Computed values

Mg3ZnSe4 (No. 31) was studied in HSE06, where its volume of the unit cell equals 409.3 Å³, its number of formula units Z equals 2 and its volume per atom equals 25.58 Å³. Ca2MgNi2 (R-3) was studied in PBE, where its volume of the unit cell (hexagonal axes) equals 984.6 Å³ and its number of formula units Z equals 9.